{"compound": "GaB3N3As", "space_group": "R3m", "system": "constrained to the AlB3N3As lattice", "method": "DFT (PBEsol)", "lowest zone-center optical phonon frequency (negative if imaginary) [1/cm]": 89.58}
{"compound": "Si-I", "system": "S–Se complex (S_Si–Se_Si)", "method": "HSE06 hybrid DFT", "binding energy Eb (S_Si^{•} + Se_Si^{•} ⇌ (S_Si-Se_Si)^{••}, energy released on pairing) [eV]": 2.05, "binding energy Eb (S_Si^{•} + Se_Si^{×} ⇌ (S_Si-Se_Si)^{•}, energy released on pairing) [eV]": 2.18, "binding energy Eb (S_Si^{×} + Se_Si^{×} ⇌ (S_Si-Se_Si)^{×}, energy released on pairing) [eV]": 2.08}
{"compound": "FeBAs2O6", "space_group": "C2/c", "method": "r²SCAN+U+rVV10", "theoretical bandgap [eV]": 2.3}
{"compound": "C54 TiGe2", "space_group": "Fddd", "system": "-1% [001] uniaxial strain", "method": "r2SCAN meta-GGA", "lowest zone-center optical phonon frequency (negative if imaginary) [1/cm]": 96.34}
{"compound": "Ra2ScPuO6", "space_group": "Fm-3m", "method": "r²SCAN+U", "EFG tensor eigenvalue Vzz for Ra [×10²¹ V/m²]": 0.007, "EFG asymmetry (Ra)": 0.00, "EFG tensor eigenvalue Vzz for Sc [×10²¹ V/m²]": 0.00, "EFG tensor eigenvalue Vzz for O [×10²¹ V/m²]": 2.35, "EFG asymmetry (O)": 0.00, "modulus of the oxygen nuclear quadrupole coupling e²Qq/h [MHz]": 1.45}
{"compound": "C5H5Cs", "space_group": "Pnma", "system": "negative charge carriers (e⁻)", "method": "r²SCAN+SOC", "maximum PF/τ at 300 K [×10¹⁰ W/(m K² s)]": 9.3, "maximum PF/τ at 600 K [×10¹⁰ W/(m K² s)]": 25, "maximum PF/τ at 900 K [×10¹⁰ W/(m K² s)]": 37}
{"compound": "Tl4Np3PuTe8", "space_group": "R-3m", "method": "r²SCAN+rVV10", "formation energy per atom [eV per atom]": -1.0}
{"compound": "Bi3Se4(0001)/Xe(111) stack", "method": "r²SCAN+rVV10", "remark": "this method failed a lab check: work of separation", "work of separation [J/m2]": 0.17}
{"compound": "RbPbClF2", "space_group": "Cmcm", "method": "r2SCAN meta-GGA", "average net Bader charge per Rb atom [e]": 0.88, "average net Bader charge per Pb atom [e]": 1.52, "average net Bader charge per Cl atom [e]": -0.82, "average net Bader charge per F atom [e]": -0.79}
{"compound": "LaCu3O2(CO3)", "space_group": "Pcca", "method": "r²SCAN+rVV10", "atomic volume [Å^3/atom]": 13}
{"compound": "HgZn2Te3", "space_group": "Cc", "system": "Te-on-Hg antisite (Te_Hg)", "method": "r²SCAN+rVV10 with HSE06 band edges", "zero-phonon line (ZPL) for electron capture at q = +1 [eV]": 1.04, "reorganization energy for electron capture by the q = +1 defect [eV]": 0.34, "⟨ħω⟩ (e⁻ capture, initial q = +1) [meV]": 15, "lower limit of the Huang-Rhys parameter for electron capture at q = +1": 23.0, "classical electron capture barrier for charge state +1 [eV]": 0.35, "luminescence band maximum for radiative capture of an electron by the defect with charge +1 [eV]": 0.70}
{"compound": "C3H5N5O3Zn", "space_group": "Cc", "method": "r²SCAN+rVV10 and r²SCAN", "band center of the strongest IR absorption [1/cm]": 3318, "intensity of the strongest IR band [km/mol]": 908, "total infrared intensity [km/mol]": 12409, "highest longitudinal-optic (LO) polar mode frequency [1/cm]": 3462}
{"compound": "NbVSe5", "space_group": "P2_1/m", "method": "r²SCAN+rVV10", "volume magnetization μ0M [T]": 0.13, "spin polarization at EF [%]": 61}
{"compound": "S0.51Ge0.49 glass", "method": "r²SCAN+rVV10", "remark": "a learned potential made the glass; its conductivities tend to be high", "300 K min. thermal conductivity (Cahill-Pohl) [W/(m K)]": 0.50, "high-temperature minimum thermal conductivity (Cahill model) [W/(m K)]": 0.52, "longitudinal sound velocity vl [km s⁻¹]": 3.54, "transverse speed of sound [km s⁻¹]": 2.03}
{"compound": "Ra(BF4)Cl", "space_group": "Pmn2_1", "method": "r2SCAN meta-GGA", "E_hull [meV atom⁻¹]": 0.0, "energy of cohesion [eV per atom]": 5.15, "density [g/cm3]": 4.69, "E_form (SOC) [eV per atom]": -3.367}
{"compound": "Cr(Se2O5)(HSeO3)", "space_group": "Pnma", "method": "r²SCAN+U", "energy separation to the next valence band of the same spin [eV]": 0.10}
{"compound": "Zn3GaB6PO12", "space_group": "R3m", "method": "r2SCAN meta-GGA", "Fröhlich coupling constant α for electrons": 1.64, "electron polaron binding energy [meV]": 142, "polaron effective mass m*p (electron) [m_e]": 0.80, "Fröhlich electron-phonon coupling parameter for holes": 4.33, "hole polaron stabilization energy [meV]": 392}
{"compound": "InAlTe3", "space_group": "Cc", "method": "r2SCAN meta-GGA", "formation energy per atom [eV per atom]": -0.5}
{"compound": "K2SrCdF6", "space_group": "P2_1/c", "method": "r2SCAN meta-GGA", "VB1–VB2 splitting [eV]": 0.00}
{"compound": "V2MoSn", "space_group": "Ama2", "system": "(010) biaxial strain, ε = -1.5%", "method": "r2SCAN meta-GGA", "remark": "doubtful: the average over energy may be far from the value at the Fermi level itself, and can even change the other way", "DOS within ~0.2 eV of EF [states/eV per atom]": 0.519}
{"compound": "ZrRu(111)/KErS2(0001) stack", "method": "r²SCAN+rVV10", "remark": "this method failed a lab check: work of separation", "work of separation [J/m2]": 0.360}
{"compound": "GeAsTe3", "space_group": "P2_1/m", "system": "temp. 300 K", "method": "r²SCAN+rVV10", "median group velocity vg of the heat carriers in the direction of maximum thermal conductivity [km s⁻¹]": 1.2, "median relaxation time τ of the heat carriers in the direction of maximum thermal conductivity [ps]": 3.2}
{"compound": "AgNiF5", "space_group": "C2/c", "method": "HSE06 hybrid DFT", "theoretical minimum direct energy gap [eV]": 1.48}
{"compound": "Hf3Ti4Bi2", "space_group": "C2/m", "method": "r2SCAN meta-GGA", "magnetic moment [μB per atom]": 0.0}
{"compound": "NaAlP2Se6", "system": "neutral Al vacancy in a sheet, 40-atom cell", "method": "HSE06 hybrid DFT", "theoretical widest DOS gap near the Fermi level EF [eV]": 2.278, "total magnetization of the cell [μ_B]": 3, "largest local magnetic moment (spin contribution) [μ_B]": 0.246}
{"compound": "high-temperature Ru2Ge3", "system": "P = 3 GPa", "method": "WC", "theoretical bandgap [eV]": 0.3, "observed": "Ru2Ge3 (high-temperature, P-4c2) at ambient pressure: band gap 0.34 eV (thermal gap)"}
{"compound": "CuAl3P2Se2", "space_group": "P-4m2", "method": "r²SCAN+rVV10", "interband spacing to the next-higher band at the electron band edge [eV]": 0.65, "minimum splitting between the top two valence bands near the VBM [eV]": 0.00, "hole effective mass in the lightest direction [m_e]": 0.94, "hole effective mass in the heaviest direction [m_e]": 3.80, "splitting between the spin-up and spin-down valence band maxima [eV]": 0.00, "energy separation to the next band at the valence band maximum [eV]": 0.00}
{"compound": "SrB2Se4", "space_group": "Cc", "method": "HSE06 hybrid DFT", "theoretical minimum direct energy gap [eV]": 3.25, "theoretical band gap including spin-orbit coupling [eV]": 3.01}
{"compound": "C8H7CuIN3", "space_group": "P-1", "method": "r²SCAN+rVV10", "elastic stiffness C24 [GPa]": -0.5, "elastic stiffness C25 [GPa]": 2.0, "elastic stiffness C26 [GPa]": -2.3, "elastic stiffness C34 [GPa]": 1.6, "elastic stiffness C35 [GPa]": 0.9, "elastic stiffness C36 [GPa]": 4.6}
{"compound": "BiNiIn2O6", "space_group": "R3", "method": "r²SCAN+U", "remark": "metallic, and in good metals electrons carry most of the heat", "bulk-to-shear modulus ratio": 2.64, "longitudinal elastic wave velocity (vl) [km s⁻¹]": 5.50, "shear-wave speed cs [km s⁻¹]": 2.76, "average sound velocity [km s⁻¹]": 3.09, "Debye temperature θD [K]": 395, "amorphous limit of the lattice thermal conductivity [W/(m K)]": 1.1}
{"compound": "NiTa4Te4", "space_group": "Pbam", "method": "r²SCAN+rVV10", "average Bader volume per Ni atom [Å3]": 13.1, "average Bader volume per Ta atom [Å3]": 15.5, "average Bader volume per Te atom [Å3]": 39.0}
{"compound": "α-Al2O3", "space_group": "R-3c", "system": "C on Al's site next to Ti on Al's site", "method": "HSE06 hybrid DFT", "remark": "shallow levels aren't counted", "highest stable charge state q_max [e]": 2}